compound	space group	functional	result
tetragonal CaWO₄	-	DFT (PBE)	cell volume V (Z = 4) 323.7 Å³
BaAl4	I4/mmm	DFT (r2SCAN)	cell volume V (10 atoms) 236.3 Å³
SnSiAs₂	I4̄2d	DFT (r2SCAN)	cell volume V 389.3 Å³; number of atoms in the cell 16
Ca₂MgSO₆	Fm3̄m	SevenNet-0 (machine-learned potential)	cell volume V (Z = 4) 416.7 Å³
Sc₂CoAl₃	P6₃/mmc	DFT (r2SCAN)	cell volume V 197.4 Å³; number of atoms in the cell 12
GaPOS3	P1	DFT (LDA)	cell volume V (Z = 1) 117.0 Å³; volume per atom 19.50 Å³
InGaO₃	R3c	DFT (PBEsol)	cell volume V (hexagonal axes) 331.9 Å³; number of formula units Z 6
BaMgAg₂Nb₂O₈	P3̄	DFT (r2SCAN)	cell volume V (14 atoms) 204.4 Å³; volume per atom 14.60 Å³
KTaO3	R-3	DFT (r2SCAN)	cell volume V (hexagonal axes) 456.3 Å³; number of formula units Z 6
Mg2AsBr	R-3m	PET-OMAD-S (machine-learned potential)	cell volume V (hexagonal axes, 12 atoms) 269.3 Å³
Mg₃CdS₄	P4̄3m	PBEsol0	cell volume V 182.4 Å³; number of formula units Z 1; volume per atom 22.79 Å³
AuNi	Pm-3m	hybrid DFT (HSE06)	cell volume V (Z = 1) 27.88 Å³
tetragonal TlInSe2	I4/mcm	DFT (PBEsol)	cell volume V (Z = 4) 434.8 Å³
LaCoIrAsP	C222	DFT (r2SCAN)	cell volume V (20 atoms) 356.7 Å³
Zn₂SSe	P3m1	DFT (r2SCAN)	cell volume V 169.1 Å³; number of formula units Z 2
WMo₃	P4/mmm	DFT (PBEsol)	cell volume V 61.68 Å³; number of atoms in the cell 4